Computed values

Formula, Space group, Theory, Remark, Result
Sn5 Sr1, #191, optB86b-vdW, -, cell volume V 170.3 Å³; number of formula units Z 1
Zr4AgGa, I422, HSE, -, conventional cell volume 249.8 Å³; number of atoms in the cell 12
Al4 B2 P3 Sb3, #115, PET-MAD-S 1.6+D3(BJ) (machine-learned potential), -, unit cell volume (Z = 1) 250.4 Å³
Al2 Mg1 Pt9, #164, r²SCAN, -, unit cell volume (12 atoms) 178.3 Å³; volume per atom 14.86 Å³
Br2 Pt1 Se2, #12, HSE06+D3, -, unit cell volume (Z = 2) 251.5 Å³
ordered GaP0.5As0.5, #11, GGA-PBEsol, -, volume of the unit cell 172.4 Å³; number of atoms in the cell 8; volume per atom 21.54 Å³
Al1 Ga1 In2 Sc8, #44, r²SCAN, -, unit-cell volume 526.9 Å³; number of formula units Z 2; volume per atom 21.95 Å³
Br6 Ca1 Pd2, #163, r²SCAN, -, conventional cell volume 476.8 Å³; number of atoms in the cell 18
LiBr3·2H2O, #1, r2SCAN+rVV10, -, unit cell volume (10 atoms) 166.0 Å³
C3 N3 Ta2 W4, #8, rev-vdW-DF2, -, volume of the conventional unit cell 252.9 Å³; number of atoms in the cell 24; volume per atom 10.54 Å³
B2 CoAl, Pm-3m, revTPSS, -, unit cell volume 22.46 Å³; number of formula units Z 1; volume per atom 11.23 Å³
C1 N1 Nb1 W1, #25, r²SCAN, -, conventional cell volume (4 atoms) 42.60 Å³
pyrochroite H2MnO2, #164, rev-vdW-DF2, not the ground state, cell volume 44.19 Å³; number of atoms in the cell 5
Ge2 Pd1 Pt5 Si1, #38, OFR2, -, volume of the conventional unit cell (Z = 2) 268.7 Å³
rock-salt ScAs, #225, DFT-LDA, -, conventional cell volume (Z = 4) 153.8 Å³
hcp Co, P63/mmc, DFT-LDA, -, volume of the conventional unit cell 19.99 Å³; number of atoms in the cell 2; volume per atom 9.994 Å³
In1 S1, #58, r²SCAN, -, unit cell volume 198.8 Å³; number of formula units Z 4
Cl5 Li2 P1, #87, DFT-LDA, -, unit cell volume 306.3 Å³; number of formula units Z 2; volume per atom 19.14 Å³
Cu2 S4 Sn1 Zn1, #31, PET-MAD-S 1.6+D3(BJ) (machine-learned potential), -, volume of the unit cell 312.5 Å³; number of atoms in the cell 16
NiPt, R-3m, EAM (force field), -, unit cell volume (hexagonal axes) 75.92 Å³; number of formula units Z 3
Mn1 O7 V6, #148, r2SCAN+U, -, cell volume (hexagonal axes) 426.7 Å³; number of formula units Z 3
Mg1 Sn2 Y1, #123, rVV10, -, cell volume (Z = 1) 100.5 Å³
Al1 Ca4 Co2 Ga1 Ir2, #5, MACE-MPA-0 (machine-learned potential), -, unit cell volume 403.1 Å³; number of formula units Z 2
La1 Mg1 Pd1 Si2, #129, r2SCAN+rVV10, -, unit-cell volume 199.1 Å³; number of formula units Z 2